DFT results

At the vdW-DF-cx level, CaO8W2Zn [I-4, tetragonal] (remark: doubtful: the cell and its end members may not have kept one structure) shows a formation energy referenced to the I41/a phases of CaWO4 and ZnWO4 of 20.98 meV per atom.